* alpha-quartz SiO2 [P3221], C on Si's site next to a vacancy of Si: hybrid DFT (HSE06) (remark: C_Si–v_Si(-3) may not be converged; C_Si–v_Si can rearrange into a lower defect) total spin moment for q = -3 1 μ_B